Calculated properties

1. C10H12FeN6O2PdS4 (#2): DFT-HSE06 high-frequency relative permittivity 3.54, n 1.88, optical anisotropy Δn 0.400, R (below Eg) 0.093, electronic polarizability αe 48.0 Å³ per formula unit
2. alumina–crystalline hafnium interface: r²SCAN with HSE06 band edges (remark: a learned potential made the glass; doubtful) p-type barrier height 4.625 eV
3. Ti3Pt (#223): DFT-HSE06 Poisson's ratio from the Hill-averaged bulk and shear moduli 0.380, longitudinal sound velocity vl (polycrystalline) 5.153 km s⁻¹, polycrystalline shear wave velocity 2.271 km s⁻¹, Debye temperature from elastic constants 304.7 K
4. KTlS3 (#36), under +1.12% shear between [001] and [010]: DFT-PBEsol lowest Γ-point phonon frequency excluding acoustic modes (imaginary reported as negative) 19.31 1/cm
5. V2Pd9Au (#123): DFT-r2SCAN principal EFG component Vzz at the V site -1.15 ×10²¹ V/m², EFG asymmetry parameter η at the V site 0.00, absolute value of eQV_zz/h at the vanadium nucleus 1.44 MHz, highest ν_NQR(V) 0.309 MHz
6. ordered Rb0.8Cs0.2H (#166): DFT-r2SCAN (remark: doubtful) me* 0.55 m_e
7. molybdenum diselenide (0001) (P6_3/mmc) on a germanium selenide (100) (Pnma) substrate: r²SCAN+rVV10 ideal work of separation 0.389 J/m2, minimum interfacial distance 3.45 Å, interface dipole (ID) 0.0285 eV
8. LaYS2F2 (P4mm): DFT-r2SCAN (remark: signs depend on the cell's orientation) electronic contribution to the Pockels coefficient r33 -0.86 pm/V, electronic contribution to the Pockels coefficient r51 -0.24 pm/V, electronic contribution to the Pockels coefficient r13 -0.19 pm/V
9. In2BiSe (I41/amd): r²SCAN+rVV10 wavelength of the reflectance dip 670 nm, dip reflectance 51 %
10. lanthanum monosulfide (100) (Fm-3m) on a ZrIr3(100) (Pm-3m) substrate: r²SCAN+rVV10 ideal work of separation 3.55 J/m2, minimum interfacial distance 3.02 Å, contact potential difference Φ(film) − Φ(substrate) -2.95 eV
11. SrCuTeF (#129), mobile electrons: HSE06+SOC S (900 K, doping 1e+18 cm⁻³) -571 uV/K, S (900 K, doping 1e+19 cm⁻³) -376 uV/K, S (900 K, doping 1e+20 cm⁻³) -207 uV/K, S (900 K, doping 1e+21 cm⁻³) -118 uV/K
12. BaZnF4 (Cmc21): r²SCAN0 computed bandgap 8.42 eV
13. Ba2Nb2O7 (#63): DFT-HSE06 magnetization M 0.00 μ_B/atom
14. Mg2RhBi (#123): DFT-r2SCAN G-modulus 17.6 GPa, Young's modulus of elasticity 48.1 GPa, Poisson coefficient 0.37, mass density 7.32 g/cm³, K 53.5 GPa, universal anisotropy factor AU 4.1
15. Mo2W5 (#166): DFT-PBEsol elastic stiffness coefficient c33 498.2 GPa, elastic stiffness coefficient c44 158.6 GPa, Poisson's ratio from the Hill-averaged bulk and shear moduli 0.293, longitudinal sound velocity vl (polycrystalline) 5.498 km s⁻¹, polycrystalline shear wave velocity 2.974 km s⁻¹, Debye temperature from elastic constants 395.6 K
16. half-Heusler TaRhSn, mobile electrons: r²SCAN+SOC (remark: The undoped crystal's own electrons and holes change the coefficient by 10 μV/K or more up to 10¹⁸ per cm³ at 900 K, and the second set's often at heavier doping and lower temperature too. Those values hang on the gap, and on giving electrons and holes the same relaxation time. HSE06 gives these bands a gap of 1.45 eV) (S²σ/τ)_max at T = 300 K 7.8 ×10¹⁰ W/(m K² s), (S²σ/τ)_max at T = 600 K 19 ×10¹⁰ W/(m K² s), (S²σ/τ)_max at T = 900 K 37 ×10¹⁰ W/(m K² s)
17. film of silver(001) on α-silicon nitride-structured silicon nitride (0001): r²SCAN+rVV10 (remark: this method failed its lab check) ideal work of separation 0.89 J/m2, interfacial work of adhesion (bounded above by 2γ of the metal) 0.89 J/m2, contact angle θ 108 deg
18. MgZn5Ga2 (Immm): DFT-r2SCAN mass density 6.10 g/cm³
19. Pd2CuAg (#123): DFT-r2SCAN atomic volume 14.6 Å³ per atom
20. LiReO4 (#186): DFT-r2SCAN magnetization M 0.00 μ_B/atom
21. LiLa2RuO6 (C2/m), Mn substituting for Ru, 1 in 4: DFT-PBEsol (remark: not the ground state) net μ_spin per cell 11 μ_B, max. atomic spin moment ms 2.425 μ_B
22. InGaZnO4 (#10), Ga-site vacancy complexed with Sn at the Ga position, ordered alloy: DFT-HSE06 (remark: the host may rearrange around Sn_Ga–v_Ga(+1); shallow levels aren't counted) maximum stable charge 1 e
23. orthorhombic LaTaO4 (1 0 0) surface, top layer LaTaO4, then LaTaO4: DFT-r2SCAN height of occupied surface states above the valence-band maximum (VBM) 0.45 eV, scalar surface stress ½ Tr f (positive if tensile) 0.5 N/m
24. TiTe2 (#166): r²SCAN+rVV10 wavelength of the reflectance dip 640 nm, dip reflectance 28 %
25. Cu2ZnSnTe3Se (#8), mobile holes (h⁺): r²SCAN+SOC (remark: The undoped crystal's own electrons and holes change the coefficient by 10 μV/K or more up to 10²⁰ per cm³ at 300 K, up to 10²⁰ at 600 K and up to 10²⁰ at 900 K, and the second set's often at heavier doping and lower temperature too. Those values, of which some even have their sign reversed, hang on the overlap, and on giving electrons and holes the same relaxation time. r2SCAN can close a real gap. HSE06 gives these bands a gap of 0.27 eV) (S²σ/τ)_max at T = 300 K 6.6 ×10¹⁰ W/(m K² s), (S²σ/τ)_max at T = 600 K 25 ×10¹⁰ W/(m K² s), (S²σ/τ)_max at T = 900 K 46 ×10¹⁰ W/(m K² s)
26. V6O11 (#2): HSE06, on the structure from r²SCAN+U high-frequency relative permittivity 6.82
27. Lu3TaN4 (Cmmm): DFT-PBEsol Debye temperature from elastic constants 519.0 K
28. Sc6PtAs2Se3 (#12): DFT-r2SCAN reflectance at 450 nm 35 %, reflectance at 550 nm 29 %, reflectance at 633 nm 29 %, reflectance at 650 nm 29 %
29. Cd2OS (#122): DFT-r2SCAN E_hull 72 meV/atom, cohesive energy per atom 2.95 eV per atom, mass density 5.59 g/cm³
30. HgZnCdSe3 (Cc): PET-OMat-S (machine-learned potential) arithmetic mean of the Voigt and Reuss shear moduli 18.28 GPa, aggregate Young's modulus Y (VRH) 48.45 GPa, maximum zone-centre phonon frequency ω_max of the modelled cell 194.3 1/cm, mixing enthalpy with respect to Cc HgZn2Se3 and Cc HgCd2Se3 2.016 meV/atom, Poisson's ratio from the Hill-averaged bulk and shear moduli 0.325, longitudinal sound velocity vl (polycrystalline) 3.399 km s⁻¹
31. Na2Pb3S4 (#12): r²SCAN+rVV10 bulk modulus 23 GPa
32. corundum-type Ga2O3, mobile electrons: HSE06+SOC S (900 K, doping 1e+18 cm⁻³) -464 uV/K, S (900 K, doping 1e+19 cm⁻³) -270 uV/K, S (900 K, doping 1e+20 cm⁻³) -104 uV/K